When cubic Cu3O4 (Fd-3m, No. 227) is calculated with PBEsol, the cell volume is 553.2 Å³ and the number of atoms in the cell is 56. We ran MEAM (force field) on wurtzite AlN and found that its unit cell volume is 41.76 Å³ and its number of formula units Z is 2. When Zr2Pb15S3 (P-6m2) is calculated with r2SCAN, the conventional cell volume (Z = 1) is 569.0 Å³ and the volume per atom is 28.45 Å³. We ran r2SCAN+rVV10 on SrSb3S3Br5 (P1) and found that its unit-cell volume is 340.1 Å³ and its number of atoms in the cell is 12. We ran PBEsol on ErZrCo2 (P4/mmm) and found that its conventional cell volume (Z = 1) is 65.72 Å³. When trigonal Be3Zn5S5Se3 (P3m1, No. 156) is calculated with PBEsol, the volume of the conventional unit cell is 295.3 Å³ and the number of atoms in the cell is 16. We ran r2SCAN on hexagonal MgLuScB6 (P-6m2, No. 187) and found that its volume of the conventional unit cell is 92.54 Å³ and its number of atoms in the cell is 9. When tetragonal LaBi2O4Br (P4/mmm, No. 123) is calculated with r2SCAN, the unit cell volume (8 atoms) is 148.6 Å³. We ran r2SCAN on monoclinic Au2SnBi (Pm, No. 6) and found that its volume of the unit cell (4 atoms) is 93.52 Å³. When monoclinic Tl3HoSc2Te6 (C2/m, No. 12) is calculated with r2SCAN+rVV10, the unit-cell volume (24 atoms) is 767.0 Å³. We ran r2SCAN+U on NaCa2PuO6 (P21/c) and found that its volume of the unit cell (20 atoms) is 272.0 Å³. We ran r2SCAN on orthorhombic CaAl2S4 (Fddd, No. 70) and found that its unit-cell volume (224 atoms) is 4908 Å³. When hexagonal BaHfAu2Ga2 (P-6m2, No. 187) is calculated with r2SCAN, the volume of the conventional unit cell (Z = 1) is 136.9 Å³. We ran r2SCAN on tetragonal Y2Rh3PtGe4 (P-4m2, No. 115) and found that its unit cell volume (10 atoms) is 176.5 Å³. We ran PBE on Ba2TiRuO6 (P4/mmm) and found that its cell volume is 131.2 Å³ and its number of formula units Z is 1. When rocksalt PbS is calculated with PBEsol, the volume of the unit cell is 205.7 Å³, the number of formula units Z is 4 and the volume per atom is 25.71 Å³. When tetragonal Cu2ZnSiTe4 (I-4, No. 82) is calculated with HSE06, the volume of the unit cell (Z = 2) is 431.0 Å³ and the volume per atom is 26.94 Å³. When GaZr6N3 (P21/m) is calculated with r2SCAN, the volume of the conventional unit cell (20 atoms) is 320.2 Å³. We ran r2SCAN on RbP3 (I4/mcm) and found that its conventional cell volume is 544.6 Å³ and its number of atoms in the cell is 16. When cubic CsAuF6 (F-43m, No. 216) is calculated with r2SCAN, the cell volume is 757.8 Å³, the number of formula units Z is 4 and the volume per atom is 23.68 Å³. We ran r2SCAN on Sr4Ca3 (I4/mmm) and found that its unit cell volume is 706.2 Å³, its number of atoms in the cell is 14 and its volume per atom is 50.44 Å³. When triclinic LiClO4·H2O (P1, No. 1) is calculated with r2SCAN+rVV10, the unit-cell volume is 86.40 Å³ and the number of atoms in the cell is 9. We ran PBE on orthorhombic ZnGeN2 and found that its unit-cell volume is 187.7 Å³ and its number of formula units Z is 4. When rhombohedral ReLi2Cl6 (R-3, No. 148) is calculated with LDA (remark: not the ground state), the cell volume V (hexagonal axes) is 514.4 Å³, the number of atoms in the cell is 27 and the volume per atom is 19.05 Å³. When W3N (R-3c) is calculated with r2SCAN, the cell volume V (hexagonal axes) is 317.0 Å³ and the number of atoms in the cell is 24. We ran LDA on orthorhombic Li2Nb3S6Te (Amm2, No. 38) and found that its unit cell volume is 454.2 Å³, its number of atoms in the cell is 24 and its volume per atom is 18.93 Å³. When BiSF (P3m1) is calculated with r2SCAN+D3(BJ), the unit cell volume is 60.31 Å³, the number of formula units Z is 1 and the volume per atom is 20.10 Å³. We ran r2SCAN on monoclinic HfCu3Si2 (C2/m, No. 12) and found that its unit cell volume is 331.4 Å³, its number of atoms in the cell is 24 and its volume per atom is 13.81 Å³. We ran r2SCAN on cubic ZrTaRu2 (Fm-3m, No. 225) and found that its cell volume is 262.6 Å³ and its number of formula units Z is 4. We ran TM on hexagonal ordered Hf2In0.5Al0.5 (P-6m2, No. 187) and found that its unit cell volume is 121.6 Å³ and its number of atoms in the cell is 6. We ran MACE-MPA-0 (a learned potential that was trained on PBE), at its own relaxed structure and not DFT's on alpha-Ta5Si3 (I4/mcm, No. 140) and found that its unit cell volume (Z = 4) is 504.6 Å³. We ran r2SCAN on monoclinic LiSc3S4 (C2/m, No. 12) and found that its unit cell volume (Z = 2) is 281.3 Å³.